Calculated properties

r²SCAN run on CsCl-type YRh(110) surface finished: r2SCAN energy change on adsorption of N2 without dissociation = -0.54 eV